DFT results

compound	space group	functional	remark	result
GdMn₂Sb₂	P-3m1, No. 164	WC	another spin order may be lower	magnetic moment 15.05 μB/formula unit
K₃PaPu₂S₆	C2/m, No. 12	r²SCAN+rVV10	-	net magnetic moment 12.0 μB per formula unit
Tb2O3	P-3m1	DFT (PBEsol)	other calculations of this phase find no net moment	total spin moment 12.0 μB per formula unit
trirutile Fe₂TeO₆	-	r²SCAN+rVV10	-	total magnetic moment per formula unit 0.00 μB
MnRh5Ni2	I4/mmm	DFT (PBEsol)	-	net magnetic moment 1.39 μB/formula unit
Ta₇N₉	C2/m, No. 12	r2SCAN meta-GGA	-	magnetic moment per formula unit 0.00 μB
CaAgAs	Pnma, No. 62	r2SCAN meta-GGA	-	net moment per formula unit 0.00 μB
Cu₃InO₆	R-3m, No. 166	r2SCAN meta-GGA	-	magnetic moment per formula unit 0.00 μB
FrScO₂	P4/nmm, No. 129	r²SCAN+rVV10	-	M_tot 0.00 μB per formula unit
RaSrO₂	Fd-3m, No. 227	r2SCAN meta-GGA	-	total magnetic moment 0.00 μB/formula unit
B₉C₇N₈	R3m, No. 160	r2SCAN meta-GGA	the magnetic order is undecided	magnetic moment per formula unit 0.52 μB
Ba₃NiO₄	R-3c, No. 167	SOGGA	-	magnetic moment per formula unit 2.0 μB
KCr₂O₄	P2₁/m, No. 11	r²SCAN+U	the magnetic order is undecided	magnetic moment 5.00 μB per formula unit
CrRh₃Ga₂	P-3m1, No. 164	r2SCAN meta-GGA	-	net magnetic moment 0.00 μB/formula unit
ScCo₃	Pm-3m, No. 221	r2SCAN meta-GGA	-	magnetic moment 3.78 μB/formula unit
HfP₂S₂	P-3m1, No. 164	r²SCAN+rVV10	-	net magnetic moment 0.00 μB per formula unit
La3GeSe2	Immm	r2SCAN meta-GGA	-	total spin moment 0.00 μB per formula unit
Rb₁₆Hg₇ZnF₃₂	Pmmm, No. 47	r²SCAN0	-	magnetic moment per formula unit 0.00 μB
Os₉Ir	R3m, No. 160	r2SCAN meta-GGA	-	net moment m per formula unit 0.00 μB
BaAg₂Sb₂	P4/nmm, No. 129	r²SCAN+rVV10	-	total magnetic moment 0.00 μB/formula unit
SrTi₃O₄	Ccc2, No. 37	r²SCAN+U	-	total magnetic moment per formula unit 0.00 μB
Sm₂Rh₃Ga	R-3m, No. 166	r2SCAN meta-GGA	4f moments left out	magnetic moment 0.00 μB/formula unit
Tl₂ZnCrF₇	Ima2, No. 46	PBE+U	another spin order may be lower	magnetic moment 3.00 μB/formula unit
keithconnite (Pd₂₀Te₇)	-	r²SCAN+rVV10	-	magnetic moment 0.00 μB/formula unit